Calculated properties

Compound; Symmetry; Functional; Linear dichroism of the S K edge [Mb]; Depth of the S K edge's first peak under the conduction band by the Bethe-Salpeter equation [eV]
Ge2SSe; Pmc21; BSE on r2SCAN; 0.15; -0.4